Simulation summary

With r²SCAN, we obtain for ScZr7 (#225) a N_3d(E_F) of Sc in states/(eV·Sc atom) of 0.82 and a N_4d(E_F) of Zr in states/(eV·Zr atom) of 1.25.
Calculations on a (51-1)-oriented Ca5MnO6 surface (#12) with r²SCAN yield a surface IP of 2.91 eV.
With GGA-PBEsol, we obtain for a (110)-oriented Hf3Au5 surface (#123) (d_slab = 12.4 Å) a work function φ of 4.51 eV.
With r²SCAN, we obtain for Sn3O4 (tritin tetroxide) (#135) a frequency of the strongest IR mode of 431 cm^-1, an integrated intensity of the strongest infrared absorption band of 1749 km/mol, a total intensity of the IR-active modes of 5837 km/mol and a maximum polar LO phonon wavenumber of 603 cm^-1.